r2SCAN+U+rVV10 shifted to the HSE06 gap run on rhombohedral In2VBr6 [R3] finished: calculated offset of the absorption onset above the band gap = 0.03 eV, E_onset (direct absorption, α = 10/μm) = 2.77 eV, absorption coefficient at 589 nm from direct transitions = 0.00 per μm, ideal solar cell efficiency for a 0.5 μm thick absorber with direct absorption only = 7.7 %
r2SCAN+rVV10 shifted to the HSE06 gap run on monoclinic Cs3ScNp2Te6 [C2/m] finished: calculated offset of the absorption onset above the band gap = 0.52 eV, E_onset (direct absorption, α = 10/μm) = 2.11 eV, absorption coefficient at 589 nm from direct transitions = 9.6 per μm, ideal solar cell efficiency for a 0.5 μm thick absorber with direct absorption only = 17.6 %
r2SCAN shifted to the HSE06 gap run on tetragonal ScRuSbO6 [P4_2nm] finished: calculated offset of the absorption onset above the band gap = 0.03 eV, E_onset (direct absorption, α = 10/μm) = 3.38 eV, absorption coefficient at 589 nm from direct transitions = 0.00 per μm, ideal solar cell efficiency for a 0.5 μm thick absorber with direct absorption only = 10.1 %
r2SCAN shifted to the HSE06 gap run on triclinic Ca2AgTeO6 [P1] finished: calculated offset of the absorption onset above the band gap = 0.10 eV, E_onset (direct absorption, α = 10/μm) = 2.06 eV, ideal solar cell efficiency for a 0.5 μm thick absorber with direct absorption only = 18.6 %
r2SCAN shifted to the HSE06 gap run on BaNiPuS4 [P-1] finished: calculated offset of the absorption onset above the band gap = 0.03 eV, E_onset (direct absorption, α = 10/μm) = 0.93 eV, absorption coefficient at 589 nm from direct transitions = 25 per μm, ideal solar cell efficiency for a 0.5 μm thick absorber with direct absorption only = 24.4 %
r2SCAN shifted to the HSE06 gap run on triclinic NaMnTiS3 [P-1] finished: calculated offset of the absorption onset above the band gap = 0.17 eV, E_onset (direct absorption, α = 10/μm) = 1.84 eV, ideal solar cell efficiency for a 0.5 μm thick absorber with direct absorption only = 24.4 %
r2SCAN+U shifted to the HSE06 gap run on K2NiF4-type Pr2NiO4 (remark: 4f levels left out) finished: calculated offset of the absorption onset above the band gap = 1.84 eV, E_onset (direct absorption, α = 10/μm) = 5.24 eV, absorption coefficient at 589 nm from direct transitions = 0.00 per μm, ideal solar cell efficiency for a 0.5 μm thick absorber with direct absorption only = 0.1 %
r2SCAN+U shifted to the HSE06 gap run on Sr3FeRhO6 [R-3c] finished: calculated offset of the absorption onset above the band gap = 0.08 eV, E_onset (direct absorption, α = 10/μm) = 3.06 eV, absorption coefficient at 589 nm from direct transitions = 0.00 per μm, ideal solar cell efficiency for a 0.5 μm thick absorber with direct absorption only = 6.8 %
r2SCAN+rVV10 shifted to the HSE06 gap run on monoclinic KCuSeBr6 [C2] finished: calculated offset of the absorption onset above the band gap = 0.04 eV, E_onset (direct absorption, α = 10/μm) = 2.00 eV, absorption coefficient at 589 nm from direct transitions = 30 per μm, ideal solar cell efficiency for a 0.5 μm thick absorber with direct absorption only = 23.9 %
r2SCAN+rVV10 shifted to the HSE06 gap run on Cd2P2Se6 [C2/m] finished: calculated offset of the absorption onset above the band gap = 0.77 eV, E_onset (direct absorption, α = 10/μm) = 3.20 eV, absorption coefficient at 589 nm from direct transitions = 0.00 per μm, ideal solar cell efficiency for a 0.5 μm thick absorber with direct absorption only = 5.5 %
r2SCAN shifted to the HSE06 gap run on Zn3InGaO6 [Cm] finished: calculated offset of the absorption onset above the band gap = 0.15 eV, E_onset (direct absorption, α = 10/μm) = 4.25 eV, absorption coefficient at 589 nm from direct transitions = 0.00 per μm, ideal solar cell efficiency for a 0.5 μm thick absorber with direct absorption only = 6.1 %
r2SCAN shifted to the HSE06 gap run on orthorhombic CuRh2O6 [Pmn2_1] finished: calculated offset of the absorption onset above the band gap = 0.19 eV, E_onset (direct absorption, α = 10/μm) = 0.85 eV, absorption coefficient at 589 nm from direct transitions = 76 per μm, ideal solar cell efficiency for a 0.5 μm thick absorber with direct absorption only = 17.7 %
r2SCAN+rVV10 shifted to the HSE06 gap run on monoclinic Tl2AgICl6 [C2/m] finished: calculated offset of the absorption onset above the band gap = 0.05 eV, E_onset (direct absorption, α = 10/μm) = 1.80 eV, ideal solar cell efficiency for a 0.5 μm thick absorber with direct absorption only = 28.1 %
r2SCAN+rVV10 shifted to the HSE06 gap run on monoclinic Rb3La2PuTe6 [C2/m] finished: calculated offset of the absorption onset above the band gap = 0.47 eV, E_onset (direct absorption, α = 10/μm) = 3.48 eV, absorption coefficient at 589 nm from direct transitions = 0.00 per μm, ideal solar cell efficiency for a 0.5 μm thick absorber with direct absorption only = 9.3 %
r2SCAN+rVV10 shifted to the HSE06 gap run on Cs3Ru2Cl9 [P63/mmc] finished: calculated offset of the absorption onset above the band gap = 0.06 eV, E_onset (direct absorption, α = 10/μm) = 1.99 eV, absorption coefficient at 589 nm from direct transitions = 0.61 per μm, ideal solar cell efficiency for a 0.5 μm thick absorber with direct absorption only = 12.0 %
r2SCAN+rVV10 shifted to the HSE06 gap run on monoclinic KSnH [P2_1/m] finished: calculated offset of the absorption onset above the band gap = 0.03 eV, E_onset (direct absorption, α = 10/μm) = 1.65 eV, ideal solar cell efficiency for a 0.5 μm thick absorber with direct absorption only = 27.7 %